Simulation summary

According to r2SCAN, Ca2Ni3Zn (space group P63/mmc, #194) has an incompressibility of 86 GPa.
According to PET-OMAD-S (machine-learned potential), ordered AgTe0.5S0.5 (space group Cmc21, #36) has an incompressibility of 57 GPa.
At the SOGGA level, ZrSe (space group P63/mmc) shows an incompressibility of 135 GPa.
According to r2SCAN, CaLaAgGa (space group F-43m, #216) has an incompressibility of 51 GPa.
At the r2SCAN level, V2C (space group P-3m1) shows an incompressibility of 239 GPa.
At the r2SCAN level, Ca3Ni7Al2 (space group R-3m, #166) shows an incompressibility of 103 GPa.
At the r2SCAN level, Nb3S5 (space group P1, #1) shows an incompressibility of 90 GPa.
At the PBEsol level, Zr4Ti2WBi (space group Amm2, #38) shows an incompressibility of 115 GPa.